Computed values

When intermetallic Ta₃VMn₄ (P4/mmm, no. 123) is calculated with r2SCAN, the magnetic moment is 0.20 μB per atom. Experimentally, Sc2Se3 (Fddd) has a band gap of 2.13 eV. We ran HSE06 on scandium sesquiselenide (Immm, no. 71) and found that its calculated band gap is 1.45 eV. When Gd2(C2O4)(HPO3)2·4H2O (P-1) is calculated with r²SCAN shifted to the HSE06 gap, the refractive index at long wavelengths is 1.61, the electronic permittivity is 2.58, the refractive index at 589 nm is 1.62, the birefringence at long wavelengths is 0.100, the birefringence at 589 nm is 0.107 and the Abbe number is 60. When Hf4P (Pm-3m) is calculated with r2SCAN, the density is 10.99 g/cm³, the mean distance to the nearest neighbour is 2.614 Å, the lattice constant a is 4.828 Å and the mean distance from the P site to its 6 nearest neighbours is 2.414 Å. When In₂Ga₃P₃S₃ (Pmm2, no. 25) is calculated with HSE06, the calculated band gap is 2.16 eV. We ran HSE06 on the (110) surface of fergusonite YNbO4 (C2/c) (ending in YO over O, from the bulk band edges) and found that its surface electron affinity is 1.11 eV. We ran r²SCAN, from the Fermi surface on Zr₃GaO (zirconium gallium oxide) (Cmcm, no. 63) and found that its mean plasma frequency is 3.35 eV. We ran r²SCAN+rVV10 on ReO3F (P2/c) and found that its electron mass (at 3° from a) is 2.4 m_e, its electron mass (at 3° from the normal to the ab plane) is 5.8 m_e and its electron mass (along b) is 7.9 m_e. We ran r2SCAN on Nb₅N₆ (niobium nitride) (P6₃/mcm, no. 193) (T = 300 K) and found that its cubic forces at classical thermal displacements percent of harmonic is 12, its four phonon percent of heat carrying phonons scattering is 13 and its tunnelling percent of conductivity is 2. We ran r2SCAN on intermetallic Co₃Ni₂ (P4/mmm, no. 123) and found that its volume is 10.7 Å³ per atom. We ran r2SCAN on AcRuOsSi₂ (actinium ruthenium osmium silicide) (I4̄m2, no. 119) and found that its states at the Fermi level per eV per atom of its element (Ac 6d) is 0.36, its states at the Fermi level per eV per atom of its element (Ac 5f) is 0.076, its states at the Fermi level per eV per atom of its element (Ru 4d) is 0.36, its states at the Fermi level per eV per atom of its element (Os 5d) is 0.37 and its states at the Fermi level per eV per atom of its element (Si 3p) is 0.13. Measurements on GaS (hexagonal, P63/mmc) find a formation enthalpy of -209.2 kJ/mol (298 K). When gallium monosulfide (P6₃/mmc, no. 194) (initially wurtzite) is calculated with r2SCAN, the formation energy is -0.41 eV per atom.